At the r2SCAN meta-GGA level, BeAlGaTe4 (I-4) (1 + 1 superlattice) shows an E_f of -0.5 eV per atom.
At the DFT-LDA level, FeIrRhGe (F-43m) (remark: doubtful: it includes the strain energy of another functional's geometry) shows an E_f of -0.1 eV per atom.
At the r2SCAN meta-GGA level, FrH2AsO4 (Fdd2) shows an E_f of -1.4 eV per atom.
According to r²SCAN+rVV10, K3Al11O18 (C2) has an E_f of -3.1 eV per atom.
At the DFT (PBEsol) level, GaAl3P3As (Pm) shows an E_f of -0.5 eV per atom.
At the DFT (PBEsol) level, VAgAu (Cm) (1/1 SL) shows an E_f of 0.1 eV per atom.
According to MS-B86bl, Pd2SnP (Pnma) (remark: doubtful: it includes the strain energy of another functional's geometry) has an E_f of -0.5 eV per atom.
According to r2SCAN meta-GGA, PdAg5 (Cmmm) has an E_f of -0.1 eV per atom.
At the r²SCAN+rVV10 level, Au2Zn3 (P-3m1) shows an E_f of -0.2 eV per atom.
At the r2SCAN meta-GGA level, Ba2CuO3 (Immm) shows an E_f of -2.2 eV per atom.
According to r2SCAN meta-GGA, Sr3Pd6Sn3AsP2 (Fmm2) has an E_f of -0.8 eV per atom.
At the r2SCAN meta-GGA level, BaBeSbH (P3m1) shows an E_f of -0.7 eV per atom.
At the r²SCAN+rVV10 level, AgOsCl5 (C2/c) shows an E_f of -0.6 eV per atom.
At the r2SCAN meta-GGA level, MnSi3P5 (P1) shows an E_f of -0.2 eV per atom.
According to DFT (PBEsol), Sc2MnFeCGe2 (Cm) has an E_f of -0.6 eV per atom.
At the r2SCAN meta-GGA level, Ag2MgSnSTe3 (Cc) shows an E_f of -0.4 eV per atom.
At the r²SCAN+D4 level, CsLiSO4 (F-43m) shows an E_f of -2.1 eV per atom.
At the MS2 level, LaAu (Pnma) shows an E_f of -0.8 eV per atom.
According to PET-OMat-S (machine-learned potential), Sc3C2 (P-3m1) has an E_f of -0.5 eV per atom.
According to r2SCAN meta-GGA, Ca3InAl (Cmcm) has an E_f of -0.3 eV per atom.
According to r2SCAN meta-GGA, CoGa2 (P4/mmm) has an E_f of -0.2 eV per atom.
At the r2SCAN meta-GGA level, YSc (Cm) shows an E_f of 0.0 eV per atom.
According to r²SCAN+rVV10, TlCaBrCl2 (Cmcm) has an E_f of -2.0 eV per atom.
According to r2SCAN meta-GGA, Mg2PN3 (Cc) has an E_f of -1.0 eV per atom.